Calculated properties

crystal & space group & system & theory & result \\
\hline
skutterudite LaPt₄Ge₁₂ & - & - & r²SCAN & resistivity at 300 K 96.0 μΩ cm \\
AcH₂Br & P3̄m1 & - & r2SCAN+rVV10 & layer electron affinity 3.45 eV; layer thickness between outermost nuclei 7.67 Å; layer strain when freed 0.0 %; layer spacing in the crystal 10.74 Å; shortest contact between layers 3.92 Å \\
LuGa(BO3)2 & R-3 & - & r²SCAN & quadrupole coupling size (Ga) 3.45 MHz; highest NQR line (Ga) 1.73 MHz; field gradient Vzz (B) 2.80 ×10²¹ V/m²; field gradient's asymmetry (B) 0.00; quadrupole coupling size (B) 2.75 MHz; highest NQR line (B) 1.37 MHz \\
MnGeTe4 & P2/m & - & r2SCAN+SOC & spin magnetisation 0.20 T \\
Li₂BaSnSTeSe₂ & Cm & - & HSEsol & theoretical band gap 2.21 eV \\
NbRhGe & Pnma & conduction-band electrons & HSE06+SOC & Seebeck coefficient at 900 K (doping 1e+18 per cm³) 14 μV/K; Seebeck coefficient at 900 K (doping 1e+19 per cm³) 14 μV/K; Seebeck coefficient at 900 K (doping 1e+20 per cm³) 12 μV/K; Seebeck coefficient at 900 K (doping 1e+21 per cm³) -12 μV/K \\
Li₂NiNpO₆ & P1 & - & r2SCAN+U & nearest neighbours (Ni–O) 1.88 Å; nearest neighbours (Np–O) 1.91 Å; nearest neighbours (Li–O) 1.96 Å \\
In2Si2O7 & Fd-3m & at 600 K & r²SCAN & frequency below which heat is carried (50%) 205 cm-1; frequency below which heat is carried (90%) 600 cm-1 \\
Mg₈B₅N₁₀I & Imma & V_Mg, 8i site, fractional coordinates 0.2, 0.25, 0.03, growth regime where this defect forms most readily & r2SCAN with HSE06 band edges & formation energy with Fermi level at valence band top (charge +2) 4.83 eV; formation energy with Fermi level at valence band top (charge +1) 5.13 eV; formation energy with Fermi level at valence band top (charge -1) 6.61 eV; formation energy with Fermi level at valence band top (charge -2) 8.91 eV \\
Th3P4-type Hf₃N₄ & - & - & r2SCAN0 & isotropic shear modulus 127 GPa; isotropic Young's modulus 320 GPa; isotropic Poisson's ratio 0.266; elastic constant C11 426 GPa; elastic constant C12 129 GPa; elastic constant C13 129 GPa \\
SrSi₇P₁₀ & P1 & V_P, 1a site at (0.55, 0.16, 0.91) & r2SCAN with HSE06 band edges & transition level above valence band (+1/0) 0.84 eV; transition level below conduction band (+1/0) 0.52 eV; transition level above valence band (0/-1) 1.16 eV; transition level below conduction band (0/-1) 0.20 eV \\
C₁₃H₁₂CrO₅ & P1̄ & - & r2SCAN+rVV10 & field gradient Vzz (Cr) 3.33 ×10²¹ V/m²; field gradient's asymmetry (Cr) 0.33; quadrupole coupling size (Cr) 12.1 MHz; highest NQR line (Cr) 6.14 MHz \\